| formula | space group | method | remark | net moment [μB/formula unit] |
|---|---|---|---|---|
| CsAuSn₂ | Cmcm | r2SCAN meta-GGA | - | 0.00 |
| Mg₅O₃ | R3m | r2SCAN meta-GGA | - | 0.00 |
| Zr₂Nb₂CoIrSi₄ | C222 | PBEsol+SOC | another spin order may be lower | 1.30 |
| HfTa₃B₄ | Pmm2 | r2SCAN meta-GGA | - | 0.00 |
| Fe₂CoNi | P4/mmm | DFT-LDA | - | 7.60 |
| Sc₃Fe₂Co₆Ni | R-3m | PBEsol+SOC | another spin order may be lower | 11.35 |
| EuMgPd | Pnma | BEEF-vdW | the magnetic order is undecided | 7.10 |
| CeCu₂Pb₂ | I4/mmm | HSE06 hybrid DFT | another spin order may be lower | 1.01 |
| K₄BeSb₂ | R-3m | r2SCAN+rVV10 | - | 0.00 |
| RbFePO₄ | P2₁ | PBE+U | - | 0.00 |
| Ru8Co | I4/mmm | GAM | - | 8.96 |
| RbCuF₅ | P4/mmm | r2SCAN meta-GGA | - | 0.00 |
| La₁₅BiGa₁₆O₄₈ | R32 | HSE06 hybrid DFT | - | 0.00 |
| BiCrTiO₆ | P4₂nm | r2SCAN+U | - | 0.00 |
| Sc3MoN4 | Pm-3m | r2SCAN meta-GGA | - | 0.00 |
| Ba₃Ag₂O₅ | Cmcm | r2SCAN meta-GGA | - | 0.00 |